Computed values

At the DFT (PBEsol) level, α-TeO2 (P41212) (+3% biaxial strain in the (001) plane) (remark: doubtful: two programs disagree under PBEsol) shows a refractive index at 193 nm of 1.976 and an extinction coefficient at 193 nm of 1.588. When unstrained TeO2 (paratellurite, P41212) is measured, the refractive index is 2.41 (single crystal).